Q: What does r2SCAN meta-GGA give for LaPd4Au in F-43m?
A: The unscreened free-electron (Drude) plasma energy is 4.38 eV, the lowest volume plasmon energy Ep is 9.95 eV, the solar absorptance of an opaque sample is 43 %, the T_vis of a 10 nm film is 21 % and the average interband dielectric loss factor ε″ over the 800–2500 nm band is 27.

Q: What does r2SCAN meta-GGA give for Rh5MgY2B2 in P4/mbm?
A: The unscreened free-electron (Drude) plasma energy is 3.88 eV, the minimum unscreened plasma energy over polarizations is 3.44 eV, the lowest volume plasmon energy Ep is 12.99 eV, the solar absorptance of an opaque sample is 45 %, the T_vis of a 10 nm film is 27 % and the width of the hyperbolic frequency range is 0.00 eV.

Q: What does r2SCAN meta-GGA give for β-molybdenum diboride?
A: The unscreened free-electron (Drude) plasma energy is 6.28 eV, the minimum unscreened plasma energy over polarizations is 5.58 eV, the −Re(ε)/Im(ε) at a wavelength of 633 nm is 0.03, the solar absorptance of an opaque sample is 43 %, the T_vis of a 10 nm film is 28 % and the width of the hyperbolic frequency range is 0.00 eV.

Q: What does r²SCAN+rVV10 give for Bi12InRh4 in Im-3?
A: The unscreened free-electron (Drude) plasma energy is 2.59 eV, the lowest volume plasmon energy Ep is 13.95 eV, the −Re(ε)/Im(ε) at a wavelength of 633 nm is 0.03, the solar absorptance of an opaque sample is 38 %, the T_vis of a 10 nm film is 13 % and the average interband dielectric loss factor ε″ over the 800–2500 nm band is 41.

Q: What does r2SCAN meta-GGA give for Mg2Ag3Al in Cmmm?
A: The unscreened free-electron (Drude) plasma energy is 7.15 eV, the minimum unscreened plasma energy over polarizations is 6.90 eV, the lowest volume plasmon energy Ep is 8.86 eV, the −Re(ε)/Im(ε) at a wavelength of 633 nm is 0.24, the solar absorptance of an opaque sample is 26 % and the T_vis of a 10 nm film is 15 %.

Q: What does r2SCAN meta-GGA give for Al3Tb2Si2 in C2/m?
A: The unscreened free-electron (Drude) plasma energy is 4.29 eV, the minimum unscreened plasma energy over polarizations is 3.83 eV, the lowest volume plasmon energy Ep is 15.57 eV, the solar absorptance of an opaque sample is 42 %, the T_vis of a 10 nm film is 16 % and the width of the hyperbolic frequency range is 0.00 eV.

Task: estimate the r2SCAN meta-GGA result for SnTiSc2C in P4/mmm.
Answer: unscreened free-electron (Drude) plasma energy 2.71 eV, minimum unscreened plasma energy over polarizations 2.40 eV, lowest volume plasmon energy Ep 7.95 eV, solar absorptance of an opaque sample 55 %, T_vis of a 10 nm film 26 % and width of the hyperbolic frequency range 0.00 eV

Q: What does r2SCAN meta-GGA give for GaZn2Pt8 in C2/m?
A: The unscreened free-electron (Drude) plasma energy is 3.52 eV, the minimum unscreened plasma energy over polarizations is 3.43 eV, the −Re(ε)/Im(ε) at a wavelength of 633 nm is 0.30, the solar absorptance of an opaque sample is 34 %, the T_vis of a 10 nm film is 18 % and the width of the hyperbolic frequency range is 0.00 eV.

Task: estimate the r2SCAN meta-GGA result for TaPt6Cu in P4/mmm.
Answer: unscreened free-electron (Drude) plasma energy 4.46 eV, minimum unscreened plasma energy over polarizations 4.05 eV, solar absorptance of an opaque sample 37 %, T_vis of a 10 nm film 9 %, width of the hyperbolic frequency range 0.00 eV and average interband dielectric loss factor ε″ over the 800–2500 nm band 40

Task: estimate the r2SCAN meta-GGA result for InMg2La in F-43m.
Answer: unscreened free-electron (Drude) plasma energy 3.39 eV, lowest volume plasmon energy Ep 11.22 eV, solar absorptance of an opaque sample 37 %, T_vis of a 10 nm film 15 % and average interband dielectric loss factor ε″ over the 800–2500 nm band 40

Q: What does r2SCAN meta-GGA give for Al3HfSc4 in P4/mmm?
A: The unscreened free-electron (Drude) plasma energy is 3.18 eV, the minimum unscreened plasma energy over polarizations is 1.71 eV, the lowest volume plasmon energy Ep is 14.60 eV, the −Re(ε)/Im(ε) at a wavelength of 633 nm is 0.13, the solar absorptance of an opaque sample is 43 % and the T_vis of a 10 nm film is 24 %.

Task: estimate the r²SCAN+rVV10 result for AlPtSe4 in P2/m.
Answer: unscreened free-electron (Drude) plasma energy 3.34 eV, minimum unscreened plasma energy over polarizations 0.98 eV, lowest volume plasmon energy Ep 20.06 eV, onset of interband transitions 0.30 eV, solar absorptance of an opaque sample 58 % and T_vis of a 10 nm film 40 %

Q: What does r2SCAN meta-GGA give for SnIn3Cu8 in P3m1?
A: The unscreened free-electron (Drude) plasma energy is 6.27 eV, the minimum unscreened plasma energy over polarizations is 5.63 eV, the lowest volume plasmon energy Ep is 13.60 eV, the −Re(ε)/Im(ε) at a wavelength of 633 nm is 0.96, the solar absorptance of an opaque sample is 24 % and the T_vis of a 10 nm film is 19 %.

Q: What does r2SCAN meta-GGA give for Zn4Au2Ni3 in C2/m?
A: The unscreened free-electron (Drude) plasma energy is 5.60 eV, the minimum unscreened plasma energy over polarizations is 4.96 eV, the −Re(ε)/Im(ε) at a wavelength of 633 nm is 0.43, the solar absorptance of an opaque sample is 35 %, the T_vis of a 10 nm film is 32 % and the width of the hyperbolic frequency range is 0.00 eV.

Q: What does r2SCAN meta-GGA give for ZrHfMg2 in P4mm?
A: The unscreened free-electron (Drude) plasma energy is 4.02 eV, the minimum unscreened plasma energy over polarizations is 3.02 eV, the lowest volume plasmon energy Ep is 13.51 eV, the −Re(ε)/Im(ε) at a wavelength of 633 nm is 0.19, the solar absorptance of an opaque sample is 37 % and the T_vis of a 10 nm film is 17 %.

Task: estimate the r2SCAN meta-GGA result for RuFeMn6 in Cmmm.
Answer: unscreened free-electron (Drude) plasma energy 2.78 eV, minimum unscreened plasma energy over polarizations 2.25 eV, lowest volume plasmon energy Ep 12.39 eV, solar absorptance of an opaque sample 42 %, T_vis of a 10 nm film 15 % and width of the hyperbolic frequency range 0.00 eV